Simulation summary

With r2SCAN+rVV10, we obtain for SnP3 in R-3m a unit cell volume (hexagonal axes) of 500.4 Å³ and a number of atoms in the cell of 24.

With DFT-PBEsol, we obtain for TiTaCo₆ in P4/mmm a unit cell volume of 89.90 Å³ and a number of formula units Z of 1.

Calculations on Ga₃AlP₂As₂ in P3m1 with OFR2 yield a unit cell volume of 170.2 Å³, a number of atoms in the cell of 8 and a volume per atom of 21.27 Å³.

Calculations on A15 W₃Si with DFT-r2SCAN yield a unit cell volume (8 atoms) of 118.6 Å³.